Formula  Space group  System  Method  Average displacement of first-nearest-neighbor atoms away from the defect site [Å]  Largest displacement of a host atom [Å]
Bi₂AuY  C2/m  V_Y⁰, 32-atom host supercell  r2SCAN meta-GGA  -0.071  0.215
Cu₂Cs₂SSe  Amm2  Cu_S⁰, 36-atom host supercell  HSE06 hybrid DFT  0.157  0.340
Mn₄WV₃  Pmmm  Vac_V⁰ (14-fold site), 32-atom host supercell  r2SCAN meta-GGA  -0.008  0.078
IrK₂RbH₆  Fm-3m  V_H⁰, 30-atom host supercell  r2SCAN meta-GGA  -0.021  0.384
TaSc₂Ba₃O₉  P-3m1  Ba_Sc⁰, 30-atom host supercell  r2SCAN meta-GGA  0.257  0.813